Calculated properties

crystal, symmetry, method, remark, result
scrutinyite (lead dioxide), -, LDA, doubtful: it relaxed to a cell whose proportions differ from the given one's by over 8%, cell volume V 156.9 Å³; number of atoms in the cell 12
HfSiC₂, Pmm2, r²SCAN+rVV10, -, cell volume V 49.41 Å³; number of formula units Z 1
NiCoCaSiGe, P4mm, r2SCAN, -, cell volume V (20 atoms) 310.5 Å³
C₄H₁₂F₄O₂Te₂Sn₂, P-1, HSE06+D3, -, cell volume V 336.4 Å³; number of formula units Z 1
WHfSeTe₃, Pm, r²SCAN+rVV10, -, cell volume V 158.6 Å³; number of formula units Z 1; volume per atom 26.43 Å³
Pu₂O₉As₂, C222₁, r²SCAN+U, -, cell volume V 854.4 Å³; number of atoms in the cell 52
Pt₂ThSi₂, P4/nmm, r2SCAN, -, cell volume V (Z = 2) 179.3 Å³; volume per atom 17.93 Å³
InCo₂Zr, Immm, PBEsol, -, cell volume V 118.4 Å³; number of formula units Z 2
tetragonal tin monoxide, -, PBE+D3(BJ), -, cell volume V (4 atoms) 69.25 Å³
B-phase vanadium dioxide, -, PET-OMat-S (machine-learned potential), -, cell volume V 288.4 Å³; number of atoms in the cell 24
KNaAu2, P4/mmm, PBE, -, cell volume V 107.5 Å³; number of formula units Z 1
IrNiLiH₇, R3m, PBEsol, -, "cell volume V (hexagonal axes, 30 atoms) 213.0 Å³; volume per atom 7.100 Å³"